Calculated properties

| formula | symmetry | case | theory | result | experimental value |
|---|---|---|---|---|---|
| SrAl₂O₄ | P2₁ | F substituting for O (F_O), 2a site, fractional coordinates 0.1, 0.51, 0.73, growth limit where the defect forms most readily | r2SCAN with HSE06 band edges | E_form at the VBM (q = +1) -2.93 eV; E_form at the VBM (q = -1) 7.66 eV | - |
| Ca2CoMoO6 | P21/c | - | r2SCAN+U | E_f -2.50 eV atom⁻¹ | - |
| wurtzite ZnO | P63mc | In on Zn's site next to a vacancy of O | PBE0 | (3+/+) level relative to the valence band maximum 1.07 eV | - |
| La₂PtP₂ | P6₃/mmc | - | r2SCAN | mean Bader basin volume V_Bader of La 21.6 Å^3; mean Bader basin volume V_Bader of Pt 22.9 Å^3; mean Bader basin volume V_Bader of P 26.6 Å^3 | - |
| P42/nmc ZrO2(100) on P63mc GaN(11-20) | - | - | r2SCAN+rVV10 with HSE06 band edges | valence band offset ΔEv (positive if lower in GaN) -1.99 eV; conduction band offset ΔEc (positive if lower in GaN) 0.50 eV | the interface of GaN with ZrO2: valence band offset 1 eV (GaN's edge is the higher, film, ZrO2 by atomic layer deposition, XPS), conduction band offset 1.2 eV (ZrO2's edge is the higher, film, ZrO2 by atomic layer deposition, XPS) |
| Cu₅Au₆Ga | Immm | - | r2SCAN | nearest-neighbour Cu–Au distance 2.66 Å; nearest-neighbour Au–Ga distance 2.70 Å | - |
| HfTi2Ru | P4/mmm | - | r2SCAN | Hf 5d orbital occupancy per atom 3.3; occupied Hf 5d band center relative to the Fermi level -1.34 eV; Ti 3d orbital occupancy per atom 2.8; occupied Ti 3d band center relative to the Fermi level -1.74 eV; Ru 4d orbital occupancy per atom 7.4; occupied Ru 4d band center relative to the Fermi level -2.82 eV | - |
| Rb₂Hg₂Te₂Se | C2/m | - | r2SCAN+rVV10 | Te 5p orbital occupancy per atom 4.9; centre of gravity of the occupied Te 5p states with respect to the top of the valence band -1.81 eV; Se 4p orbital occupancy per atom 5.2; centre of gravity of the occupied Se 4p states with respect to the top of the valence band -1.23 eV | - |